According to LDA, MnCrS2 (P4/mmm) (remark: doubtful) has a volume of the unit cell of 55.50 Å³ and a number of formula units Z of 1.
According to r²SCAN, Ti2YKO6 (C2/c) has a cell volume V of 609.2 Å³ and a number of atoms in the cell of 40.
At the r²SCAN level, Hg2B12H12 (P2_1/c) shows a volume of the conventional unit cell of 556.9 Å³, a number of atoms in the cell of 52 and a volume per atom of 10.71 Å³.
At the PBE+U level, Sn5W3Nb3Eu (R-3m) shows a volume of the unit cell (hexagonal axes, Z = 6) of 1499 Å³.
At the PET-MAD-S 1.6 (machine-learned potential) level, K2NiF4-type ZrBa2O4 shows a unit cell volume (Z = 2) of 236.7 Å³.
According to r²SCAN, CoIn8P7F48 (P-1) has a unit cell volume (64 atoms) of 946.6 Å³ and a volume per atom of 14.79 Å³.
At the PET-OMAD-S (machine-learned potential) level, Ga3ScSe4Te2 (C2) shows a unit cell volume (Z = 2) of 493.7 Å³.
At the GGA-PBEsol level, SnGeC (F222) shows a cell volume V (Z = 8) of 445.5 Å³ and a volume per atom of 18.56 Å³.
According to r²SCAN, PaScSr2O6 (I4/m) has a cell volume of 292.4 Å³ and a number of atoms in the cell of 20.
According to r²SCAN, NbW (Amm2) has a volume of the conventional unit cell (12 atoms) of 201.8 Å³.
According to GGA-PBEsol, NbTaHf2C4 (P2/m) has a unit cell volume (8 atoms) of 92.33 Å³.
At the PET-MAD-S 1.6 (machine-learned potential) level, PbCd (P-6m2) shows a cell volume of 54.91 Å³ and a number of atoms in the cell of 2.
At the r²SCAN+SOC level, Au3Pd (I4/mmm) shows a cell volume V (Z = 2) of 133.5 Å³.
According to r²SCAN, Sn4GeTe4Se (R3m) has a conventional cell volume (hexagonal axes) of 927.0 Å³ and a number of formula units Z of 3.
According to r²SCAN, NaBaB3O6 (C2221) has a unit cell volume (44 atoms) of 582.6 Å³ and a volume per atom of 13.24 Å³.
According to MS0, KFr3Br2Cl2 (Cmmm) has a volume of the conventional unit cell (16 atoms) of 719.6 Å³.
According to r²SCAN+rVV10, B5AsN4 (P-3m1) has a unit cell volume of 208.8 Å³, a number of atoms in the cell of 20 and a volume per atom of 10.44 Å³.
According to HISS, IrTiGe (Pnma) has a unit cell volume (12 atoms) of 178.6 Å³ and a volume per atom of 14.88 Å³.
At the CHGNet 0.3.0 (machine-learned potential) level, Rb2Cu2Cl3Br3 (Cm) shows a unit cell volume (20 atoms) of 560.6 Å³.
At the SCAN level, manganese metasilicate clinopyroxene shows a volume of the unit cell of 459.2 Å³, a number of formula units Z of 8 and a volume per atom of 11.48 Å³.
At the GGA-PBEsol level, PbZrO3 (lead zirconate) (Amm2) shows a unit cell volume of 144.6 Å³ and a number of formula units Z of 2.
At the r²SCAN level, InCu2Ca8 (C2/m) shows a volume of the unit cell (22 atoms) of 702.2 Å³.
At the SevenNet-l3i5 (machine-learned potential) level, tetragonal lead titanate (P4mm) (remark: doubtful: it relaxed to a cell whose proportions differ from the given one's by over 8%) shows a volume of the conventional unit cell (5 atoms) of 70.72 Å³ and a volume per atom of 14.14 Å³.
At the GGA-PBE level, GaInPAs (P3m1) shows a cell volume of 100.4 Å³ and a number of formula units Z of 1.
According to r²SCAN, ScSb2O4Cl (P4/mmm) has a volume of the unit cell (Z = 1) of 117.4 Å³ and a volume per atom of 14.68 Å³.
According to HSE06, BeCd2Zn5Se8 (R3m) has a cell volume V (hexagonal axes) of 1141 Å³ and a number of atoms in the cell of 48.
At the r²SCAN level, K2SnBrClI4 (I4mm) shows a unit cell volume (18 atoms) of 705.6 Å³.
According to r²SCAN, CaAl2SiS6 (Cmce) has a conventional cell volume of 1830 Å³ and a number of formula units Z of 8.
According to GGA-PBE, Zn3Ca2O5 (Immm) has a unit cell volume (20 atoms) of 247.4 Å³ and a volume per atom of 12.37 Å³.
According to MS2, InRbS2 (C2/c) has a unit cell volume of 1919 Å³ and a number of formula units Z of 16.
According to GGA-PBEsol, IrLi (P-6m2) has a unit cell volume of 26.48 Å³, a number of atoms in the cell of 2 and a volume per atom of 13.24 Å³.
According to GGA-PBEsol, CoAu2CuSn2 (C2/m) has a conventional cell volume (12 atoms) of 206.4 Å³.